With HSE06 + SOC, we obtain for conduction electrons in B2O5Sn2 in P1 a Seebeck coefficient at 300 K (doping 1e+18 per cm³) of -534 μV/K, a Seebeck coefficient at 300 K (doping 1e+19 per cm³) of -338 μV/K, a Seebeck coefficient at 300 K (doping 1e+20 per cm³) of -156 μV/K and a Seebeck coefficient at 300 K (doping 1e+21 per cm³) of -49 μV/K.